Crystal, Symmetry, Functional, E_f [eV per atom]
monoclinic Mg4PtAl3Cr4S16, "P2/m, no. 10", hybrid DFT (HSE06), -1.19
hexagonal CsSc2PaS4, "P6_3/mmc, no. 194", DFT (r2SCAN), -1.93